{"formula": "delafossite LuAgO₂", "case": "(011̄5) facet, top layer half a layer of Ag, then O", "xc": "r2SCAN", "depth of empty surface states below the conduction band minimum [eV]": 0.37, "half the trace of the surface stress tensor (tensile positive) [N/m]": 0.5}
{"formula": "PbZr₃O₇", "sg": "P2₁/m, monoclinic", "case": "(1 0 1) facet, top layer O, then PbZr", "xc": "r2SCAN", "depth of empty surface states below the conduction band minimum [eV]": 0.37, "half the trace of the surface stress tensor (tensile positive) [N/m]": 2.0}
{"formula": "Sr₅As₂OS", "sg": "P4/mmm, tetragonal", "case": "(1 0 1) facet, top layer half a layer of Sr₂O, then Sr", "xc": "r²SCAN+rVV10", "depth of empty surface states below the conduction band minimum [eV]": 1.22, "half the trace of the surface stress tensor (tensile positive) [N/m]": -0.7}
{"formula": "monoclinic CuNb2O6", "sg": "P21/c", "case": "(010) surface, ending in half a plane of Cu over O, O, Nb, O, O, Nb, O, O, Cu and O", "xc": "r2SCAN", "depth of empty surface states below the conduction band minimum [eV]": 0.76, "half the trace of the surface stress tensor (tensile positive) [N/m]": -2.7}
{"formula": "alpha-Bi₂O₃", "sg": "P2₁/c, monoclinic", "case": "(1 0 1̄) facet, top layer Bi (out of BiO), then O (out of BiO) and Bi", "xc": "r2SCAN", "depth of empty surface states below the conduction band minimum [eV]": 0.20, "half the trace of the surface stress tensor (tensile positive) [N/m]": 0.2}
{"formula": "Li₄TeO₅", "sg": "P1̄, triclinic", "case": "(1̄ 1 1) facet, top layer Li, then Li and O", "xc": "r2SCAN", "depth of empty surface states below the conduction band minimum [eV]": 0.27, "half the trace of the surface stress tensor (tensile positive) [N/m]": 0.7}
{"formula": "Pb2(HF2)(PF6)F2", "sg": "P-1", "case": "(10-1) surface, ending in 2 F over F", "xc": "r²SCAN+rVV10", "depth of empty surface states below the conduction band minimum [eV]": 0.25, "half the trace of the surface stress tensor (tensile positive) [N/m]": 0.4}
{"formula": "Ba3GeO5", "sg": "I4/mcm", "case": "(101) surface, ending in half a plane of O over O and Ba", "xc": "r2SCAN", "depth of empty surface states below the conduction band minimum [eV]": 0.69, "half the trace of the surface stress tensor (tensile positive) [N/m]": 0.3}
{"formula": "La₄N₂Se₂S", "sg": "C2/m, monoclinic", "case": "(0 1 0) facet, top layer La₄N₂Se₂S, then La₄N₂Se₂S", "xc": "r2SCAN", "depth of empty surface states below the conduction band minimum [eV]": 0.11, "half the trace of the surface stress tensor (tensile positive) [N/m]": -0.2}
{"formula": "Li₃Ba₂TaN₄", "sg": "C2/c, monoclinic", "case": "(1 0 0) facet, top layer Li, then Ba", "xc": "r2SCAN", "depth of empty surface states below the conduction band minimum [eV]": 1.02, "half the trace of the surface stress tensor (tensile positive) [N/m]": 0.5}
{"formula": "Na₂UO₂(BO₃)", "sg": "Cmcm, orthorhombic", "case": "(1 1 0) facet, top layer O, then O", "xc": "r²SCAN+U", "depth of empty surface states below the conduction band minimum [eV]": 0.36, "half the trace of the surface stress tensor (tensile positive) [N/m]": 0.5}
{"formula": "Ba₅Ti₂N₆", "sg": "P1̄, triclinic", "case": "(0 0 1) facet, top layer Ba, then Ba and BaN", "xc": "r2SCAN", "remark": "The ionisation energy lies outside the usual range, so it may be wrong", "depth of empty surface states below the conduction band minimum [eV]": 1.39, "half the trace of the surface stress tensor (tensile positive) [N/m]": 1.8}
{"formula": "Hf₃N₄", "sg": "C2/m, monoclinic", "case": "(1 0 0) facet, top layer half a layer of Hf, then N", "xc": "r2SCAN", "depth of empty surface states below the conduction band minimum [eV]": 0.28, "half the trace of the surface stress tensor (tensile positive) [N/m]": -1.1}